Simulation summary

Crystal	Symmetry	Functional	Unit-cell volume (Z = 4) [Å³]	Volume per atom [Å³]
YCI	C2/m	LDA	277.4	23.11